Calculated properties

a dielectric-dependent hybrid + SOC run on Bi₀.₅La₀.₅AlO₃/KSb₀.₇₅Ta₀.₂₅O₃, pseudomorphic on NaTaO₃(001) (remark: this method failed a lab check: barrier for electrons) finished: electron barrier from the first layer into the second = -1.88 eV
HSE06 + SOC run on Al₀.₆₂₅Ga₀.₃₇₅As₀.₅P₀.₃₇₅Sb₀.₁₂₅/ZnS₀.₃₁₂₅Se₀.₅₆₂₅Te₀.₁₂₅, pseudomorphic on GaAs(110) (remark: this method failed a lab check: barrier for electrons) finished: electron barrier from the first layer into the second = -0.212 eV
HSE06 + SOC run on Al0.6875Ga0.3125As/In0.125Al0.875P on GaAs(001) finished: electron barrier from the first layer into the second = -0.482 eV, hole barrier from the first layer into the second = 0.476 eV, calculated first layer's gap = 1.954 eV, calculated second layer's gap = 1.949 eV
HSE06 + SOC run on In0.0625Al0.9375N/Al0.25Ga0.75N on GaN(0001) finished: electron barrier from the first layer into the second = -0.711 eV, calculated first layer's gap = 4.718 eV, calculated second layer's gap = 3.683 eV
HSE06 + SOC run on Al₀.₂₅In₀.₇₅P/Ga₀.₉₃₇₅Al₀.₀₆₂₅As, pseudomorphic on Al₀.₂₅Ga₀.₇₅As(001) finished: electron barrier from the first layer into the second = -0.154 eV, hole barrier from the first layer into the second = -0.479 eV, calculated first layer's gap = 2.00 eV, calculated second layer's gap = 1.37 eV
a dielectric-dependent hybrid + SOC run on PbSn0.75Zr0.25O3/YInO3, pseudomorphic on PbSn0.75Zr0.25O3(001) (remark: this method failed a lab check: barrier for electrons) finished: electron barrier from the first layer into the second = 0.393 eV
HSE06 + SOC run on AlP₀.₃₁₂₅As₀.₆₈₇₅/AlP₀.₆₈₇₅As₀.₃₁₂₅, pseudomorphic on GaAs(001) finished: electron barrier from the first layer into the second = -0.165 eV, hole barrier from the first layer into the second = 0.116 eV, calculated first layer's gap = 1.930 eV, calculated second layer's gap = 1.880 eV
HSE06 + SOC run on CdTe/Cd₀.₁₈₇₅Mg₀.₈₁₂₅Se₀.₃₇₅Te₀.₆₂₅, pseudomorphic on CdTe(001) finished: electron barrier from the first layer into the second = 0.490 eV, hole barrier from the first layer into the second = 0.570 eV, calculated first layer's gap = 1.27 eV, calculated second layer's gap = 2.33 eV
a dielectric-dependent hybrid + SOC run on SrTi₀.₅Hf₀.₅O₃/LaScO₃, pseudomorphic on NdScO₃(001) (remark: this method failed a lab check: barrier for electrons) finished: electron barrier from the first layer into the second = 1.611 eV
HSE06 + SOC run on Mg₀.₁₈₇₅Cd₀.₈₁₂₅Se/Hg₀.₁₈₇₅Cd₀.₈₁₂₅S₀.₃₇₅Se₀.₆₂₅, pseudomorphic on ZnTe(001) finished: electron barrier from the first layer into the second = -0.401 eV, hole barrier from the first layer into the second = -0.125 eV, calculated first layer's gap = 1.74 eV, calculated second layer's gap = 1.21 eV
HSE06 + SOC run on ZnSe/AlP, pseudomorphic on GaAs₀.₇₅P₀.₂₅(110) (remark: this method failed a lab check: barrier for electrons) finished: electron barrier from the first layer into the second = -0.183 eV
a dielectric-dependent hybrid + SOC run on β-Al1.5In0.5O3/β-AlGaO3 on β-Ga2O3(010) finished: electron barrier from the first layer into the second = 0.270 eV, calculated first layer's gap = 6.079 eV, calculated second layer's gap = 6.116 eV
HSE06 + SOC run on In0.1875Ga0.8125As0.1875P0.8125/GaAs on GaAs(001) finished: electron barrier from the first layer into the second = -0.273 eV, hole barrier from the first layer into the second = -0.289 eV, calculated first layer's gap = 1.87 eV, calculated second layer's gap = 1.30 eV
HSE06 + SOC run on Ge₀.₅₃₁₂₅Si₀.₄₆₈₇₅/Sn₀.₀₉₃₇₅Si₀.₉₀₆₂₅, pseudomorphic on Si₀.₅Ge₀.₅(001) finished: electron barrier from the first layer into the second = -0.278 eV, hole barrier from the first layer into the second = 0.152 eV, calculated first layer's gap = 0.965 eV, calculated second layer's gap = 0.839 eV
a dielectric-dependent hybrid + SOC run on LaLu₀.₇₅In₀.₂₅O₃/LaScO₃, pseudomorphic on LaScO₃(001) (remark: this method failed a lab check: barrier for electrons) finished: electron barrier from the first layer into the second = -0.284 eV
HSE06 + SOC run on InP/Hg₀.₂₅Mg₀.₇₅S₀.₆₂₅Se₀.₃₇₅, pseudomorphic on InP(110) (remark: this method failed a lab check: barrier for electrons) finished: electron barrier from the first layer into the second = -0.00395 eV